Calculated properties

Task: estimate the PET-OMat-S (machine-learned potential) result for tetragonal Y2Co2AlAs (#99).
Answer: unit-cell volume (Z = 1) 111.6 Å³

Q: What does SevenNet-0 (machine-learned potential) give for trigonal VCrMo2N4 (#164)?
A: The unit cell volume (8 atoms) is 75.01 Å³.

Task: estimate the LDA result for hcp silicon (#194).
Answer: conventional cell volume 27.76 Å³ and number of atoms in the cell 2

Q: What does HSE06 give for CsMn4AsS3 (Cmcm)?
A: The volume of the unit cell (Z = 4) is 1084 Å³ and the volume per atom is 30.12 Å³.

Q: What does r2SCAN+D3(BJ) give for orthorhombic ReW3S4Se4 (#44)?
A: The unit cell volume (24 atoms) is 462.0 Å³.

Q: What does r2SCAN+rVV10 give for cubic Cs2AgErCl6 (#225)?
A: The unit cell volume (Z = 4) is 1183 Å³ and the volume per atom is 29.57 Å³.

Task: estimate the r2SCAN+rVV10 result for orthorhombic RbGeI3 (rubidium germanium iodide) (#33).
Answer: cell volume 812.8 Å³ and number of atoms in the cell 20

Task: estimate the r2SCAN result for orthorhombic La2NiSi (#59).
Answer: cell volume (8 atoms) 192.9 Å³